Computed values

Crystal	Theory	Remark	Work of separation (WoS) [J/m2]	min(W_sep, 2γ_metal) [J/m2]	Wetting angle [deg]
CaF₂(111) (fluorite structure)/Nb(110) interface	r2SCAN+rVV10	this method failed a lab check: a work of adhesion's change between two substrates	0.580	0.576	140